Computed values

DFT (r2SCAN) predicts that PbTcO3 (#167) has a magnetic moment of 0.00 μB per formula unit. r2SCAN+rVV10 predicts that PbPoS3 (#62) has a magnetic moment of 0.00 μB per formula unit. DFT (r2SCAN) gives V2ZnC (P63/mmc) a magnetic moment of 0.00 μB per formula unit. r2SCAN+rVV10 gives PdAsS (#198) a magnetic moment of 0.00 μB per formula unit. DFT (r2SCAN) gives Pd5Be4P (#65) a magnetic moment of 0.00 μB per formula unit. DFT (r2SCAN) gives Mn6Si2B (#189) a magnetic moment of 17.68 μB per formula unit. DFT (r2SCAN) gives Bi2Cu4S5 (#166) a magnetic moment of 0.00 μB per formula unit. DFT (r2SCAN) predicts that LuF3 (#62) has a magnetic moment of 0.00 μB per formula unit. DFT (r2SCAN) gives Na2Ca(CO3)2 (#148) a magnetic moment of 0.00 μB per formula unit. DFT (r2SCAN) gives Sr7HfN6 (Pbcn) a magnetic moment of 0.00 μB per formula unit. hybrid DFT (HSE06) gives AuH4CoO4 (P-1) (remark: another spin order may be lower) a magnetic moment of 2.55 μB per formula unit. r2SCAN+rVV10 gives Hf5Co4Ni (#123) (remark: another spin order may be lower) a magnetic moment of 3.45 μB per formula unit. r2SCAN+rVV10 predicts that Th2Co2In (#127) has a magnetic moment of 0.00 μB per formula unit. DFT (r2SCAN) gives Ca2CuFeO3Se (#129) (remark: other calculations of this phase find no net moment) a magnetic moment of 4.78 μB per formula unit. DFT (PBEsol) gives CsIr2As2 (#139) a magnetic moment of 0.00 μB per formula unit. r2SCAN+rVV10 gives PO2 (#31) a magnetic moment of 0.00 μB per formula unit. HSE06+D3 gives BaSrO2 (#166) a magnetic moment of 0.00 μB per formula unit. DFT (r2SCAN) predicts that La2Tm4O9 (#148) (remark: 4f moments left out) has a magnetic moment of 0.00 μB per formula unit. WC predicts that CoNi2GeAl2 (#99) (remark: another spin order may be lower) has a magnetic moment of 0.56 μB per formula unit. r2SCAN+U predicts that Cu8Fe4Sc4Sn2O21 (#1) (remark: the magnetic order is undecided) has a magnetic moment of 0.00 μB per formula unit. r2SCAN+rVV10 predicts that Zn3SeO6 (#148) has a magnetic moment of 0.00 μB per formula unit. r2SCAN+rVV10 predicts that Li4SiS4 (#62) has a magnetic moment of 0.00 μB per formula unit. DFT (r2SCAN) predicts that CoCu7 (#187) (remark: another spin order may be lower) has a magnetic moment of 2.04 μB per formula unit. r2SCANh gives GaSiAs (#92) a magnetic moment of 0.00 μB per formula unit.